Computed values

When Ge1 O1 Rb1 in I4/mmm is calculated with r2SCAN, the heat of formation is -0.9 eV/atom.

When Ga2Al2N3P in Cmm2 is calculated with r2SCAN, the heat of formation is -0.8 eV/atom.

When Ge1 Na2 O4 Pb1 in I222 is calculated with HSE06, the heat of formation is -1.6 eV/atom.

When Hf1 N6 Ta3 in P21/m is calculated with r2SCAN, the heat of formation is -1.4 eV/atom.

We ran r2SCAN on barium metavanadate in C2/m and found that its heat of formation is -2.8 eV/atom. In the lab, BaV2O6 (C222) shows a formation enthalpy of -2282 kJ/mol (298 K).

We ran r²SCAN+U on Ga1 O5 Sr1 W1 in C2/c and found that its heat of formation is -2.5 eV/atom.

We ran r²SCAN+rVV10 on In1 Na1 S1 Se1 in I212121 and found that its heat of formation is -1.0 eV/atom.

We ran vdW-DF-cx on KBOC in R3m and found that its heat of formation is -2.5 eV/atom.

We ran r2SCAN on Y2Hf2N3 in R-3m and found that its heat of formation is -1.6 eV/atom.

When P3 Pt7 Sr2 Zn1 in I-4m2 is calculated with r2SCAN, the heat of formation is -0.9 eV/atom.

When Co5 Cr1 in Amm2 is calculated with r2SCAN, the heat of formation is 0.2 eV/atom.

When a 2D form of Mn2 S1 Se2 in R-3m (1L) is calculated with rVV10, the heat of formation is -0.4 eV/atom.

We ran r2SCAN on Cu1 Ni1 O3 Se1 Sr2 in P4/nmm and found that its heat of formation is -1.9 eV/atom.

We ran r2SCAN on Ag2 F6 Ga1 Li1 in P21/c and found that its heat of formation is -2.3 eV/atom.

We ran r2SCAN on Ir1 O6 Sr2 Zn1 in I4/m and found that its heat of formation is -2.0 eV/atom.

When Ac2 In1 Te1 in Cmcm is calculated with r²SCAN+rVV10, the heat of formation is -1.2 eV/atom.

When Eu2 In1 Nb1 O6 in P21/c is calculated with r2SCAN, the heat of formation is -2.9 eV/atom.

We ran HSE06 on Al1 As4 B2 Ga1 in Ima2 and found that its heat of formation is -0.1 eV/atom.

When Mn3 Si1 Ti2 in P63/mmc is calculated with r2SCAN, the heat of formation is -0.4 eV/atom.

When Al2 Be1 Te4 in I-4 is calculated with BEEF-vdW, the heat of formation is -0.4 eV/atom.

We ran r2SCAN on In1 S4 Zr2 in P2/m and found that its heat of formation is -1.5 eV/atom.

When BaCaPd2P2 in P-3m1 is calculated with r2SCAN, the heat of formation is -1.1 eV/atom.

We ran r2SCAN on Fe1 Ir1 in Pm-3m and found that its heat of formation is -0.2 eV/atom.

We ran SevenNet-0 (machine-learned potential) on Cr1 N6 Nb5 in C2/m (remark: not the ground state) and found that its heat of formation is -0.8 eV/atom.

We ran r²SCAN+rVV10 on Au2Bi3 in C2/c and found that its heat of formation is 0.1 eV/atom.

We ran HSE06 on Al2 Pt1 Ti1 in P4/mmm (remark: doubtful: it includes the strain energy of another functional's geometry) and found that its heat of formation is -0.9 eV/atom.

When As2 Er1 Ni4 in P42/mnm is calculated with r2SCAN, the heat of formation is -0.7 eV/atom.

We ran PBEsol on Ga4NPSb2 in R3m and found that its heat of formation is 0.0 eV/atom.

We ran TM on TaHfMoP3 in R3 and found that its heat of formation is -1.0 eV/atom.

When F7 Sr2 V1 in P21/c is calculated with r²SCAN+U, the heat of formation is -3.9 eV/atom.

When Ag1 Cd1 Cu1 S2 Si1 Te2 in C2 is calculated with HSE06, the heat of formation is -0.4 eV/atom.

When Hg8 S3 Se1 Te4 in C2 is calculated with r2SCAN, the heat of formation is -0.2 eV/atom.